{"formula": "tetragonal Sc1 Te4", "sg": "P4/mcc", "xc": "r2SCAN+rVV10", "energy above hull (E_hull) [meV per atom]": 67, "cohesion energy [eV per atom]": 3.50, "DOS at EF [per eV per atom]": 0.36, "Sommerfeld constant without mass enhancement [mJ/(mol K²)]": 4.20, "crystal density [g/cm³]": 5.91, "ΔEf with SOC [eV per atom]": -0.652}
{"formula": "TbRhO3", "sg": "Pnma", "xc": "r²SCAN", "isochoric molar heat capacity at 50 K [J/(mol K)]": 16.0, "isochoric molar heat capacity at 100 K [J/(mol K)]": 41.0, "isochoric molar heat capacity at 200 K [J/(mol K)]": 77.0, "isochoric molar heat capacity at 298 K [J/(mol K)]": 96.5, "isochoric molar heat capacity at 600 K [J/(mol K)]": 116.0, "isochoric molar heat capacity at 1000 K [J/(mol K)]": 121.5}
{"formula": "cubic Au2 Y1 Zn1", "sg": "Fm-3m", "xc": "r²SCAN", "energy above hull (E_hull) [meV per atom]": 73, "cohesion energy [eV per atom]": 3.76, "DOS at EF [per eV per atom]": 0.47, "Sommerfeld constant without mass enhancement [mJ/(mol K²)]": 4.40, "crystal density [g/cm³]": 11.68, "ΔEf with SOC [eV per atom]": -0.666}
{"formula": "orthorhombic Mn1 Ni1 Rb2 S4", "sg": "Fddd", "xc": "r2SCAN+rVV10", "energy above hull (E_hull) [meV per atom]": 54, "cohesion energy [eV per atom]": 3.77, "DOS at EF [per eV per atom]": 0.35, "Sommerfeld constant without mass enhancement [mJ/(mol K²)]": 6.56, "crystal density [g/cm³]": 3.37}
{"formula": "monoclinic Ag2 Te6 Ti1 V2", "sg": "C2/m", "xc": "r2SCAN+rVV10", "energy above hull (E_hull) [meV per atom]": 106, "cohesion energy [eV per atom]": 3.70, "DOS at EF [per eV per atom]": 0.23, "Sommerfeld constant without mass enhancement [mJ/(mol K²)]": 6.1, "crystal density [g/cm³]": 6.67, "ΔEf with SOC [eV per atom]": -0.411}
{"formula": "monoclinic ordered TiGe0.25Si0.75", "sg": "P2_1/m", "xc": "r²SCAN", "energy above hull (E_hull) [meV per atom]": 14, "cohesion energy [eV per atom]": 5.33, "DOS at EF [per eV per atom]": 0.23, "Sommerfeld constant without mass enhancement [mJ/(mol K²)]": 1.08, "crystal density [g/cm³]": 4.81}
{"formula": "Cu10Sn3:Au,Pb (8 Au_Cu per 20 Cu sites, 2 Pb_Sn per 6 Sn sites)", "xc": "r²SCAN", "remark": "it fails the test of stability", "excess volume relative to the pure elements [%]": -4.66, "enthalpy of formation [eV/atom]": 0.0183, "signed distance to the convex hull of competing phases (negative if stable) [eV/atom]": 0.1063}
{"formula": "rhombohedral In2 Pd2 Sc1", "sg": "R-3m", "xc": "r²SCAN", "energy above hull (E_hull) [meV per atom]": 94, "cohesion energy [eV per atom]": 4.06, "DOS at EF [per eV per atom]": 0.32, "Sommerfeld constant without mass enhancement [mJ/(mol K²)]": 3.80, "crystal density [g/cm³]": 8.70}